First-principles data

Within HSE, the Cu interstitial (Cu_i) in a-O66.67Zr33.33 (remark: this method missed its lab check; a learned potential made the glass; only 3 of 6 sites gave a value; often inside a band) is found to have a σ of the vertical level E − E_V over sites, q = +2 → +3 of 0.21 eV. Electrons trapped by the film itself in a-O45.45Hf18.18Si18.18N18.18 was studied in HSE (remark: this method missed its lab check in oxides; a learned potential made the glass; only 2 of 6 sites gave a value), where its σ of the vertical level E − E_V over sites, q = -1 → -2 equals 0.42 eV.